Calculated properties

Within r2SCAN+rVV10, CoAl(110) on a TiSi(110) substrate is found to have an interface separation energy of 3.08 J m-2, a W_adh (upper limit 2 × metal surface energy) of 3.08 J m-2, an angle of contact of 81 ° and a metal–substrate distance of 1.88 angstrom.

Zn₃Ga₅ intermetallic [R3̄m] was studied in DFT-PBEsol, where its E_form equals 0.0 eV atom⁻¹.

Pb(OH)Cl [Pnma] was studied in DFT (r2SCAN), where its theoretical min. direct gap (incl. SOC) equals 3.56 eV.

RhPt2Al4 [R-3m] was studied in DFT (r2SCAN), where its plasma frequency ωp equals 4.85 eV, its √⟨v_F²⟩ equals 10.5 ×10⁵ m/s, its resistivity–mean free path product (ρλ) equals 22.2 ×10⁻¹⁶ Ω m², its minimum plasma frequency equals 3.55 eV, its maximum plasma energy ħω_p equals 5.38 eV and its best-axis ρλ equals 17.9 ×10⁻¹⁶ Ω m².

C₁₂H₈MnN₂Se₃Sn [P1̄] was studied in r2SCAN+rVV10, where its me* at 3° from [111] equals 4.2 m0 and its electron effective mass at 14° from the c axis equals 20 m0.

RhNbO₄ (rhodium niobium oxide) [I4₁md] (evaluated at temperature T = 300 K) was studied in DFT (r2SCAN), where its median free path of the heat carriers equals 49 nm, its median group velocity of heat-carrying phonons equals 3.6 km/s and its κ-weighted median phonon relaxation time equals 9.9 ps.

KHgBiBr₃Cl₃ [P1] was studied in r2SCAN0, where its theoretical band gap equals 4.6 eV.

Within DFT (r2SCAN), LaC₂ deposited on SiGe(001) is found to have an energy per unit interface area of -0.12 J m-2.

Cs₂NaMn(CN)₆ [P2₁/c] was studied in DFT (r2SCAN), where its energy above the ground-state hull equals 138 meV/atom, its energy of cohesion equals 5.21 eV atom⁻¹ and its theoretical density equals 2.59 g/cm³.

Within DFT (r2SCAN), YHfAu₄ intermetallic [P4/mmm] is found to have a plasma frequency ωp of 3.86 eV, a √⟨v_F²⟩ of 6.63 ×10⁵ m/s, a resistivity–mean free path product (ρλ) of 22.5 ×10⁻¹⁶ Ω m², a minimum plasma frequency of 2.23 eV, a maximum plasma energy ħω_p of 4.45 eV and a best-axis ρλ of 17.0 ×10⁻¹⁶ Ω m².

CoPdSi2 [Pmc21] was studied in DFT (r2SCAN), where its theoretical density equals 7.060 g/cm³, its nearest-neighbor distance averaged over all atoms equals 2.296 angstrom, its unit cell dimension a equals 3.267 angstrom, its lattice parameter b equals 6.001 angstrom, its c-axis length equals 5.315 angstrom and its average distance from the Co site to its 10 nearest neighbors equals 2.502 angstrom.

AgMnTe₂ (silver manganese telluride) [P1] was studied in r2SCAN+rVV10, where its Mn–Te nearest-neighbor distance equals 2.68 angstrom and its Ag–Te nearest-neighbor distance equals 2.75 angstrom.

Within DFT (r2SCAN), BaLu₂O₂ (barium lutetium oxide) [I4/mmm] is found to have an atomic volume of 27 Å³/atom.

Within DFT (r2SCAN), BaMg3Pd [Pm-3m] is found to have a Ba 5d partial density of states at the Fermi level per eV per Ba atom of 1.45 and a Pd 4d partial density of states at the Fermi level per eV per Pd atom of 0.085.

RbAg₅Se₃ (rubidium silver selenide) [P4/nbm] was studied in DFT (r2SCAN), where its Ag–Se nearest-neighbor distance equals 2.67 angstrom and its Rb–Se nearest-neighbor distance equals 3.61 angstrom.

CsI₂ (cesium iodide) [C2/m] (under biaxial strain of +1% in the (100) plane) was studied in PET-OMAD-S (machine-learned potential), where its strain energy equals 0.427 meV/atom and its avg. in-plane stress (+ = tension) equals 0.129 GPa.

Within SevenNet-l3i5 (machine-learned potential), HfAu2 [I4/mmm] (at 9 GPa) is found to have a wavenumber of the lowest-lying optical phonon at the Brillouin zone centre (negative if imaginary) of 96.48 cm^-1.

CuMgMn₃O₈ (copper magnesium manganese oxide) [Cm] was studied in r2SCAN+U, where its 46 component of the elastic stiffness tensor in Voigt notation equals 28.5 GPa.

Within HISS, InSbS₃ [Cmc2₁] is found to have a theoretical Eg (direct) of 1.925 eV.

Sr₂MnMoO₆ (strontium manganese molybdenum oxide) [P1] was studied in r2SCAN+U, where its 45 component of the elastic stiffness tensor in Voigt notation equals 3.6 GPa, its 46 component of the elastic stiffness tensor in Voigt notation equals -8.9 GPa and its 56 component of the elastic stiffness tensor in Voigt notation equals -7.8 GPa.

SnSb₂Te₄ [R3̄m] was studied in r2SCAN + SOC (remark: The undoped crystal's own electrons and holes change the coefficient by 10 μV/K or more up to 10¹⁸ per cm³ at 300 K, up to 10¹⁹ at 600 K and up to 10²⁰ at 900 K, and the second set's often at heavier doping and lower temperature too. Those values hang on the gap, and on giving electrons and holes the same relaxation time. r2SCAN usually makes a gap too narrow. HSE06 gives these bands a gap of 0.12 eV), where its intrinsic carrier density at 600 K equals 5.5e+18 cm⁻³ and its intrinsic carrier density at 900 K equals 2.3e+19 cm⁻³.

Within r2SCAN+rVV10 shifted to the HSE06 gap, BaCdSiSe₄ [Ama2] is found to have a refractive index at 589 nm for light polarized along a of 2.38, a refractive index for 589 nm light polarised parallel to the b-axis of 2.46 and a refractive index n in the crystallographic c direction at λ = 589 nm of 2.54.

The (110) facet of Rb₂HgSnTe₄ (rubidium mercury tin telluride) [I4̄2m] was studied in r2SCAN+rVV10, where its surface ionization energy equals 3.4 eV.

Electrons in kesterite Ag2ZnGeS4 [I-4] was studied in r2SCAN + SOC, where its 300 K Seebeck coefficient when doped to 1e+18 carriers per cubic centimeter equals -282 μV/K, its 300 K Seebeck coefficient when doped to 1e+19 carriers per cubic centimeter equals -113 μV/K and its 300 K Seebeck coefficient when doped to 1e+20 carriers per cubic centimeter equals -31 μV/K.